| formula | space group | method | result |
|---|---|---|---|
| rock-salt TaC | Fm-3m | DFT-PBE | unit-cell volume (8 atoms) 90.04 Å³ |
| GaAl2PN4 | I-42m | PET-OMat-S (machine-learned potential) | unit-cell volume 180.6 Å³; number of formula units Z 2 |